[r2SCAN+rVV10] Tl₂AgTaS₄ (P2₁/c, monoclinic): elastic modulus c11 = 47.5 GPa, elastic modulus c12 = 21.7 GPa, elastic modulus c13 = 18.1 GPa, elastic modulus c22 = 49.5 GPa, elastic modulus c23 = 26.7 GPa, elastic modulus c33 = 47.6 GPa
[r2SCAN] Ba₆GaGe₂ (Immm, orthorhombic): saturation magnetization = 0.066 T, spin polarization of the density of states at the Fermi level = 2 %
[HSE06] Pt2PdSi (Cmcm): calculated energy gap = 0.00 eV
[r2SCAN] Mg5Al (P1): cell volume per atom = 21.3 Å^3/atom